Calculated properties

| compound | symmetry | method | result |
|---|---|---|---|
| NaN3 | I4/mcm | DFT-PBEsol | Debye temperature Θ_D from the average sound velocity 393.1 K |
| InPdPt2 | I-4m2 | DFT (r2SCAN) | L* (CIELAB colour) 81; a* -1; CIELAB b* 2; CIELAB chroma C* 2 |